DFT results

orthorhombic Co1 Si2 Zr1 [Immm, No. 71], substitutional vanadium on the Zr site (14-fold site), substituted fraction x = 1/8
functional: r2SCAN
substitutional energy: 2.6 eV

AlW4 [I4/m]
functional: MACE-MPA-0 (machine-learned potential)
softest optical mode frequency at q = 0 (negative if unstable): 119.6 cm^-1

seifertite (SiO2) [Pbcn]
functional: HSE06
calculated energy band gap: 8.0 eV
expt.: SiO2 (phase not stated): band gap 9.0 eV (indirect)

rhombohedral Hg1 Te1 Tl2 [R-3m, No. 166]
functional: r2SCAN+rVV10
energy spacing of the two uppermost valence bands: 1.48 eV

In1 P1, complex of substitutional Be on the In site and a P antisite on the In site
functional: HSE06
total magnetisation (charge state +1): 0 μ_B
total magnetisation (charge state 0): 1 μ_B
total magnetisation (charge state -1): 0 μ_B

trigonal Cl6 Ge1 Tl1 V1 [P312, No. 149]
functional: r2SCAN+U+rVV10
energy above hull (E_hull): 74 meV/atom
ρ: 3.53 g cm⁻³
formation energy with SOC: -1.163 eV atom⁻¹

orthorhombic Ge1 Ti1 [Cmcm, No. 63]
functional: HSE06
calculated energy band gap: 0.0 eV

orthorhombic Cd1 F1 H1 O1 [P2_12_12_1, No. 19]
functional: r2SCAN + spin-orbit coupling
r2SCAN band gap with spin-orbit coupling: 2.58 eV